DFT results

## ScAlN2 (space group Pmmm)
DFT (r2SCAN) results
unit cell volume: 118.9 Å³
number of formula units Z: 3

## ordered Si0.5Sn0.5 (space group #25)
PET-MAD-S 1.6 (machine-learned potential) results
unit cell volume: 217.5 Å³
number of atoms in the cell: 8
volume per atom: 27.19 Å³

## Mg2Pd5 (space group #15)
DFT (r2SCAN) results
conventional cell volume (28 atoms): 428.7 Å³

## Tl2MnCl4 (space group P21/m)
r2SCAN+rVV10 results
cell volume V (14 atoms): 399.0 Å³
volume per atom: 28.50 Å³

## KSrZrNbO6 (space group #216)
MACE-MPA-0 (machine-learned potential) results
unit-cell volume: 563.5 Å³
number of atoms in the cell: 40

## TeCl4 (space group #15)
r2SCAN+D3 results
unit cell volume: 2377 Å³
number of formula units Z: 16

## TiNb2CN2 (space group #164)
DFT-PBEsol results
volume of the unit cell (Z = 1): 61.81 Å³

## VCr2SiC4 (space group P3m1)
TPSS results
unit cell volume: 83.94 Å³
number of formula units Z: 1

## CaCu2O2 (space group #141)
DFT (r2SCAN) results
unit cell volume (20 atoms): 262.3 Å³

## Tm(OH)3 (space group #161)
optB86b-vdW results
cell volume (hexagonal axes): 430.5 Å³
number of atoms in the cell: 42

## ordered Hg0.25Zn0.75O (space group #156)
MACE-MPA-0 (machine-learned potential) results
volume of the conventional unit cell (8 atoms): 109.7 Å³
volume per atom: 13.71 Å³

## Ni2CoSe4 (space group #12)
DFT (r2SCAN) results
unit cell volume: 233.5 Å³
number of atoms in the cell: 14
volume per atom: 16.68 Å³

## DyCo2As2 (space group #154)
DFT-PBE results
unit cell volume: 258.9 Å³
number of atoms in the cell: 15

## NdCu3Ga4O12 (space group #204)
r2SCAN+U results
unit-cell volume (Z = 2): 393.6 Å³

## Sn2PbSi (space group #5)
MS0 results
unit cell volume (16 atoms): 510.0 Å³

## V2TiWS8 (space group #25)
r2SCAN+D3(BJ) results
unit cell volume (Z = 1): 214.9 Å³
volume per atom: 17.91 Å³

## WSnSe4 (space group #156)
rVV10 results
cell volume: 147.2 Å³
number of atoms in the cell: 6
volume per atom: 24.53 Å³

## cubic LaAlO3
DFT-PBEsol results
cell volume: 53.63 Å³
number of formula units Z: 1
volume per atom: 10.73 Å³

## ScCuAlSn (space group #47)
MACE-MPA-0 (machine-learned potential) results
unit-cell volume (Z = 1): 71.91 Å³
volume per atom: 17.98 Å³

## InSiS3 (space group #162)
DFT (r2SCAN) results
unit cell volume: 229.9 Å³
number of atoms in the cell: 10

## AgLi2F3 (space group #139)
PET-MAD-S 1.6 (machine-learned potential) results
unit cell volume (12 atoms): 140.9 Å³
volume per atom: 11.74 Å³

## CuAuSn (space group #139)
MACE-MPA-0 (machine-learned potential) results
volume of the unit cell (12 atoms): 226.5 Å³

## InAl3Sb4 (space group Amm2)
DFT-PBE results
unit cell volume (16 atoms): 508.7 Å³
volume per atom: 31.80 Å³

## TiRu2Zn (space group #225)
DFT-PBEsol results
volume of the unit cell: 218.1 Å³
number of formula units Z: 4

## KC3 (space group #164)
DFT (r2SCAN) results
cell volume: 149.4 Å³
number of formula units Z: 2

## La2NiFeO6 (space group #148)
r2SCAN+U results
unit-cell volume (hexagonal axes, Z = 3): 353.4 Å³

## Nd3NS3 (space group #62)
DFT (r2SCAN) results
unit cell volume (28 atoms): 651.6 Å³

## NbW3S8 (space group Pm)
r2SCAN+D3(BJ) results
unit cell volume (Z = 1): 217.7 Å³

## InGa5P5As (space group #156)
DFT-PBEsol results
cell volume (Z = 1): 256.5 Å³

## La2Cu2S5 (space group P42/m)
HSEsol results
cell volume V: 386.9 Å³
number of atoms in the cell: 18

## SrAuP (space group #194)
PET-OMat-S (machine-learned potential) results
cell volume: 141.7 Å³
number of formula units Z: 2

## CsCl-type CuZr
DFT-PBEsol results
volume of the unit cell (Z = 1): 33.54 Å³